Calculated properties

| Formula | Space group | Functional | cV(298 K) [J g⁻¹ K⁻¹] |
|---|---|---|---|
| AgGa2AsSe2 | I-4m2 | r2SCAN+rVV10 | 0.295 |